crystal & symmetry & theory & bulk modulus [GPa] \\
\hline
Be2Zn2S3Se & P3m1 & PBEsol & 81 \\